Calculated properties

## NaLaZr2O6 (space group Imm2)
DFT (r2SCAN) results
DOS effective mass md* of the conduction band: 1.8 m_0
effective conduction band density of states (300 K): 6.3e+19 cm^-3
energy offset of the second conduction band from the first: 0.03 eV
mh: 3.0 m_0
hole DOS mass mdh: 4.3 m_0
VB effective density of states at room temperature: 2.2e+20 cm^-3

## PrNi2Si2 (space group I4/mmm)
DFT (r2SCAN) results
remark: metallic, and in good metals electrons carry most of the heat
K/G: 1.80
longitudinal sound velocity: 5.91 km s⁻¹
transverse wave speed cT: 3.34 km s⁻¹
mean acoustic wave velocity: 3.72 km s⁻¹
Debye temperature: 441 K
κph,min: 1.1 W m⁻¹ K⁻¹

## YPd3Au4 (space group Immm, orthorhombic)
DFT (r2SCAN) results
elastic constant C44: 37.7 GPa
elastic constant C55: 45.0 GPa
elastic constant C66: 59.2 GPa

## LaMg2Ni9 (space group R-3m, rhombohedral)
DFT (r2SCAN) results
magnetic Curie temperature: 215 K
magnetic ordering temperature in the mean-field approximation: 270 K
Curie–Weiss temperature: 269 K
spin-wave bandwidth: 561 meV